We ran r2SCAN meta-GGA on Ag4Br2ClF2 (space group C2/m, no. 12) and found that its energy above hull (E_hull) is 5 meV atom⁻¹, its cohesive energy (E_coh) is 2.70 eV per atom, its total DOS at the Fermi energy is 0.39 per eV per atom, its unenhanced Sommerfeld coefficient γ is 8.28 mJ/(mol K²) and its ρ_calc is 5.85 g/cm³.
We ran r2SCAN meta-GGA on Pd8GaSn2 (space group Immm, no. 71) and found that its energy above hull (E_hull) is 70 meV atom⁻¹, its cohesive energy (E_coh) is 4.30 eV per atom, its total DOS at the Fermi energy is 0.36 per eV per atom, its unenhanced Sommerfeld coefficient γ is 9.3 mJ/(mol K²), its ρ_calc is 10.79 g/cm³ and its SOC-corrected formation energy is -0.464 eV per atom.
We ran r²SCAN+rVV10 on La2PtSe (space group P63/mmc, no. 194) and found that its energy above hull (E_hull) is 92 meV atom⁻¹, its cohesive energy (E_coh) is 5.98 eV per atom, its total DOS at the Fermi energy is 0.29 per eV per atom, its unenhanced Sommerfeld coefficient γ is 2.72 mJ/(mol K²), its ρ_calc is 8.06 g/cm³ and its SOC-corrected formation energy is -1.650 eV per atom.
When NiRh4Cu (space group P4/mmm) is calculated with r2SCAN meta-GGA, the energy above hull (E_hull) is 64 meV atom⁻¹, the cohesive energy (E_coh) is 4.99 eV per atom, the total DOS at the Fermi energy is 1.30 per eV per atom, the unenhanced Sommerfeld coefficient γ is 18.42 mJ/(mol K²) and the ρ_calc is 11.36 g/cm³.